Calculated properties

Q: What does r2SCAN+rVV10 give for KCdSb (P4/nmm)?
A: The phonon contribution to the Helmholtz free energy (T = 50 K) is 16 meV atom⁻¹, the phonon contribution to the Helmholtz free energy (T = 100 K) is 9 meV atom⁻¹, the phonon contribution to the Helmholtz free energy (T = 200 K) is -22 meV atom⁻¹, the phonon contribution to the Helmholtz free energy (T = 298 K) is -64 meV atom⁻¹, the phonon contribution to the Helmholtz free energy (T = 600 K) is -239 meV atom⁻¹ and the phonon contribution to the Helmholtz free energy (T = 1000 K) is -531 meV atom⁻¹.

Q: What does r2SCAN give for pyrochlore Sm₂Tc₂O₇?
A: The phonon contribution to the Helmholtz free energy (T = 50 K) is 63 meV atom⁻¹, the phonon contribution to the Helmholtz free energy (T = 100 K) is 61 meV atom⁻¹, the phonon contribution to the Helmholtz free energy (T = 200 K) is 52 meV atom⁻¹, the phonon contribution to the Helmholtz free energy (T = 298 K) is 34 meV atom⁻¹, the phonon contribution to the Helmholtz free energy (T = 600 K) is -55 meV atom⁻¹ and the phonon contribution to the Helmholtz free energy (T = 1000 K) is -230 meV atom⁻¹.

Q: What does r2SCAN give for wolframite-type gallium orthotantalate (P2/c)?
A: The phonon contribution to the Helmholtz free energy (T = 50 K) is 72 meV atom⁻¹, the phonon contribution to the Helmholtz free energy (T = 100 K) is 71 meV atom⁻¹, the phonon contribution to the Helmholtz free energy (T = 200 K) is 63 meV atom⁻¹, the phonon contribution to the Helmholtz free energy (T = 298 K) is 49 meV atom⁻¹, the phonon contribution to the Helmholtz free energy (T = 600 K) is -30 meV atom⁻¹ and the phonon contribution to the Helmholtz free energy (T = 1000 K) is -190 meV atom⁻¹.

Q: What does r2SCAN give for Ca₄AsNSe (I4mm)?
A: The phonon contribution to the Helmholtz free energy (T = 50 K) is 36 meV atom⁻¹, the phonon contribution to the Helmholtz free energy (T = 100 K) is 32 meV atom⁻¹, the phonon contribution to the Helmholtz free energy (T = 200 K) is 13 meV atom⁻¹, the phonon contribution to the Helmholtz free energy (T = 298 K) is -15 meV atom⁻¹, the phonon contribution to the Helmholtz free energy (T = 600 K) is -145 meV atom⁻¹ and the phonon contribution to the Helmholtz free energy (T = 1000 K) is -377 meV atom⁻¹.

Task: estimate the r2SCAN+rVV10 result for Ba2YInTe5 (Cmc21).
Answer: phonon contribution to the Helmholtz free energy (T = 50 K) 16 meV atom⁻¹, phonon contribution to the Helmholtz free energy (T = 100 K) 8 meV atom⁻¹, phonon contribution to the Helmholtz free energy (T = 200 K) -24 meV atom⁻¹, phonon contribution to the Helmholtz free energy (T = 298 K) -67 meV atom⁻¹, phonon contribution to the Helmholtz free energy (T = 600 K) -244 meV atom⁻¹ and phonon contribution to the Helmholtz free energy (T = 1000 K) -540 meV atom⁻¹

Q: What does r2SCAN+U give for CuCo₂(AsO₄)₂ (P1̄)?
A: The phonon contribution to the Helmholtz free energy (T = 50 K) is 72 meV atom⁻¹, the phonon contribution to the Helmholtz free energy (T = 100 K) is 70 meV atom⁻¹, the phonon contribution to the Helmholtz free energy (T = 200 K) is 61 meV atom⁻¹, the phonon contribution to the Helmholtz free energy (T = 298 K) is 44 meV atom⁻¹, the phonon contribution to the Helmholtz free energy (T = 600 K) is -41 meV atom⁻¹ and the phonon contribution to the Helmholtz free energy (T = 1000 K) is -208 meV atom⁻¹.

Task: estimate the r2SCAN+rVV10 result for Gd₂GeCl₂ (P3̄m1).
Answer: phonon contribution to the Helmholtz free energy (T = 50 K) 25 meV atom⁻¹, phonon contribution to the Helmholtz free energy (T = 100 K) 20 meV atom⁻¹, phonon contribution to the Helmholtz free energy (T = 200 K) -2 meV atom⁻¹, phonon contribution to the Helmholtz free energy (T = 298 K) -36 meV atom⁻¹, phonon contribution to the Helmholtz free energy (T = 600 K) -183 meV atom⁻¹ and phonon contribution to the Helmholtz free energy (T = 1000 K) -438 meV atom⁻¹

Task: estimate the r2SCAN+U result for K2FeF5 (C2/m).
Answer: phonon contribution to the Helmholtz free energy (T = 50 K) 43 meV atom⁻¹, phonon contribution to the Helmholtz free energy (T = 100 K) 40 meV atom⁻¹, phonon contribution to the Helmholtz free energy (T = 200 K) 24 meV atom⁻¹, phonon contribution to the Helmholtz free energy (T = 298 K) -1 meV atom⁻¹, phonon contribution to the Helmholtz free energy (T = 600 K) -118 meV atom⁻¹ and phonon contribution to the Helmholtz free energy (T = 1000 K) -332 meV atom⁻¹

Q: What does r2SCAN give for B₈O (Cm)?
A: The phonon contribution to the Helmholtz free energy (T = 50 K) is 138 meV atom⁻¹, the phonon contribution to the Helmholtz free energy (T = 100 K) is 138 meV atom⁻¹, the phonon contribution to the Helmholtz free energy (T = 200 K) is 136 meV atom⁻¹, the phonon contribution to the Helmholtz free energy (T = 298 K) is 133 meV atom⁻¹, the phonon contribution to the Helmholtz free energy (T = 600 K) is 100 meV atom⁻¹ and the phonon contribution to the Helmholtz free energy (T = 1000 K) is 11 meV atom⁻¹.

Q: What does r2SCAN give for hexagonal YPO4 (P6222)?
A: The phonon contribution to the Helmholtz free energy (T = 50 K) is 89 meV atom⁻¹, the phonon contribution to the Helmholtz free energy (T = 100 K) is 87 meV atom⁻¹, the phonon contribution to the Helmholtz free energy (T = 200 K) is 79 meV atom⁻¹, the phonon contribution to the Helmholtz free energy (T = 298 K) is 64 meV atom⁻¹, the phonon contribution to the Helmholtz free energy (T = 600 K) is -12 meV atom⁻¹ and the phonon contribution to the Helmholtz free energy (T = 1000 K) is -166 meV atom⁻¹.

Q: What does r2SCAN give for AgAsS2 (R-3)?
A: The phonon contribution to the Helmholtz free energy (T = 50 K) is 31 meV atom⁻¹, the phonon contribution to the Helmholtz free energy (T = 100 K) is 25 meV atom⁻¹, the phonon contribution to the Helmholtz free energy (T = 200 K) is 2 meV atom⁻¹, the phonon contribution to the Helmholtz free energy (T = 298 K) is -32 meV atom⁻¹, the phonon contribution to the Helmholtz free energy (T = 600 K) is -177 meV atom⁻¹ and the phonon contribution to the Helmholtz free energy (T = 1000 K) is -429 meV atom⁻¹.

Task: estimate the r2SCAN result for SnV₄S₈ (F4̄3m).
Answer: phonon contribution to the Helmholtz free energy (T = 50 K) 44 meV atom⁻¹, phonon contribution to the Helmholtz free energy (T = 100 K) 42 meV atom⁻¹, phonon contribution to the Helmholtz free energy (T = 200 K) 30 meV atom⁻¹, phonon contribution to the Helmholtz free energy (T = 298 K) 8 meV atom⁻¹, phonon contribution to the Helmholtz free energy (T = 600 K) -100 meV atom⁻¹ and phonon contribution to the Helmholtz free energy (T = 1000 K) -301 meV atom⁻¹

Task: estimate the r2SCAN result for ThCr2Si2-type LaCo₂P₂.
Answer: phonon contribution to the Helmholtz free energy (T = 50 K) 43 meV atom⁻¹, phonon contribution to the Helmholtz free energy (T = 100 K) 40 meV atom⁻¹, phonon contribution to the Helmholtz free energy (T = 200 K) 26 meV atom⁻¹, phonon contribution to the Helmholtz free energy (T = 298 K) 2 meV atom⁻¹, phonon contribution to the Helmholtz free energy (T = 600 K) -111 meV atom⁻¹ and phonon contribution to the Helmholtz free energy (T = 1000 K) -320 meV atom⁻¹

Q: What does r2SCAN give for tetragonal yttrium oxide chloride (P4/nmm)?
A: The phonon contribution to the Helmholtz free energy (T = 50 K) is 48 meV atom⁻¹, the phonon contribution to the Helmholtz free energy (T = 100 K) is 46 meV atom⁻¹, the phonon contribution to the Helmholtz free energy (T = 200 K) is 33 meV atom⁻¹, the phonon contribution to the Helmholtz free energy (T = 298 K) is 10 meV atom⁻¹, the phonon contribution to the Helmholtz free energy (T = 600 K) is -98 meV atom⁻¹ and the phonon contribution to the Helmholtz free energy (T = 1000 K) is -299 meV atom⁻¹.

Q: What does r2SCAN+U give for MgFe(SeO₄)₂ (I4̄m2)?
A: The phonon contribution to the Helmholtz free energy (T = 50 K) is 72 meV atom⁻¹, the phonon contribution to the Helmholtz free energy (T = 100 K) is 70 meV atom⁻¹, the phonon contribution to the Helmholtz free energy (T = 200 K) is 59 meV atom⁻¹, the phonon contribution to the Helmholtz free energy (T = 298 K) is 41 meV atom⁻¹, the phonon contribution to the Helmholtz free energy (T = 600 K) is -48 meV atom⁻¹ and the phonon contribution to the Helmholtz free energy (T = 1000 K) is -222 meV atom⁻¹.

Task: estimate the r2SCAN result for SrZrTeO₆ (P3̄1c).
Answer: phonon contribution to the Helmholtz free energy (T = 50 K) 67 meV atom⁻¹, phonon contribution to the Helmholtz free energy (T = 100 K) 66 meV atom⁻¹, phonon contribution to the Helmholtz free energy (T = 200 K) 56 meV atom⁻¹, phonon contribution to the Helmholtz free energy (T = 298 K) 38 meV atom⁻¹, phonon contribution to the Helmholtz free energy (T = 600 K) -50 meV atom⁻¹ and phonon contribution to the Helmholtz free energy (T = 1000 K) -222 meV atom⁻¹

Task: estimate the r2SCAN result for ZnV2O6 (P-1).
Answer: phonon contribution to the Helmholtz free energy (T = 50 K) 74 meV atom⁻¹, phonon contribution to the Helmholtz free energy (T = 100 K) 73 meV atom⁻¹, phonon contribution to the Helmholtz free energy (T = 200 K) 65 meV atom⁻¹, phonon contribution to the Helmholtz free energy (T = 298 K) 50 meV atom⁻¹, phonon contribution to the Helmholtz free energy (T = 600 K) -31 meV atom⁻¹ and phonon contribution to the Helmholtz free energy (T = 1000 K) -193 meV atom⁻¹

Task: estimate the r2SCAN result for SrCu₂Sb₂ (P4/nmm).
Answer: phonon contribution to the Helmholtz free energy (T = 50 K) 19 meV atom⁻¹, phonon contribution to the Helmholtz free energy (T = 100 K) 13 meV atom⁻¹, phonon contribution to the Helmholtz free energy (T = 200 K) -14 meV atom⁻¹, phonon contribution to the Helmholtz free energy (T = 298 K) -54 meV atom⁻¹, phonon contribution to the Helmholtz free energy (T = 600 K) -218 meV atom⁻¹ and phonon contribution to the Helmholtz free energy (T = 1000 K) -496 meV atom⁻¹

Q: What does r2SCAN give for rubidium hexafluorohafnate(IV) (P3̄m1)?
A: The phonon contribution to the Helmholtz free energy (T = 50 K) is 38 meV atom⁻¹, the phonon contribution to the Helmholtz free energy (T = 100 K) is 33 meV atom⁻¹, the phonon contribution to the Helmholtz free energy (T = 200 K) is 12 meV atom⁻¹, the phonon contribution to the Helmholtz free energy (T = 298 K) is -19 meV atom⁻¹, the phonon contribution to the Helmholtz free energy (T = 600 K) is -155 meV atom⁻¹ and the phonon contribution to the Helmholtz free energy (T = 1000 K) is -393 meV atom⁻¹.

Q: What does r2SCAN+rVV10 give for CdZnTeSe (R3m)?
A: The phonon contribution to the Helmholtz free energy (T = 50 K) is 22 meV atom⁻¹, the phonon contribution to the Helmholtz free energy (T = 100 K) is 15 meV atom⁻¹, the phonon contribution to the Helmholtz free energy (T = 200 K) is -11 meV atom⁻¹, the phonon contribution to the Helmholtz free energy (T = 298 K) is -49 meV atom⁻¹, the phonon contribution to the Helmholtz free energy (T = 600 K) is -210 meV atom⁻¹ and the phonon contribution to the Helmholtz free energy (T = 1000 K) is -482 meV atom⁻¹.

Task: estimate the r2SCAN+rVV10 result for Ba₂ZnSb₂ (Ibam).
Answer: phonon contribution to the Helmholtz free energy (T = 50 K) 16 meV atom⁻¹, phonon contribution to the Helmholtz free energy (T = 100 K) 9 meV atom⁻¹, phonon contribution to the Helmholtz free energy (T = 200 K) -22 meV atom⁻¹, phonon contribution to the Helmholtz free energy (T = 298 K) -65 meV atom⁻¹, phonon contribution to the Helmholtz free energy (T = 600 K) -240 meV atom⁻¹ and phonon contribution to the Helmholtz free energy (T = 1000 K) -532 meV atom⁻¹

Q: What does r2SCAN give for dithorium oxide phosphate (Cmce)?
A: The phonon contribution to the Helmholtz free energy (T = 50 K) is 81 meV atom⁻¹, the phonon contribution to the Helmholtz free energy (T = 100 K) is 79 meV atom⁻¹, the phonon contribution to the Helmholtz free energy (T = 200 K) is 68 meV atom⁻¹, the phonon contribution to the Helmholtz free energy (T = 298 K) is 51 meV atom⁻¹, the phonon contribution to the Helmholtz free energy (T = 600 K) is -36 meV atom⁻¹ and the phonon contribution to the Helmholtz free energy (T = 1000 K) is -204 meV atom⁻¹.

Q: What does r2SCAN give for EuGa2As2O7 (R32)?
A: The phonon contribution to the Helmholtz free energy (T = 50 K) is 63 meV atom⁻¹, the phonon contribution to the Helmholtz free energy (T = 100 K) is 60 meV atom⁻¹, the phonon contribution to the Helmholtz free energy (T = 200 K) is 47 meV atom⁻¹, the phonon contribution to the Helmholtz free energy (T = 298 K) is 26 meV atom⁻¹, the phonon contribution to the Helmholtz free energy (T = 600 K) is -76 meV atom⁻¹ and the phonon contribution to the Helmholtz free energy (T = 1000 K) is -265 meV atom⁻¹.

Task: estimate the r2SCAN+rVV10 result for InAsS₃ (Pnma).
Answer: phonon contribution to the Helmholtz free energy (T = 50 K) 35 meV atom⁻¹, phonon contribution to the Helmholtz free energy (T = 100 K) 31 meV atom⁻¹, phonon contribution to the Helmholtz free energy (T = 200 K) 13 meV atom⁻¹, phonon contribution to the Helmholtz free energy (T = 298 K) -16 meV atom⁻¹, phonon contribution to the Helmholtz free energy (T = 600 K) -145 meV atom⁻¹ and phonon contribution to the Helmholtz free energy (T = 1000 K) -376 meV atom⁻¹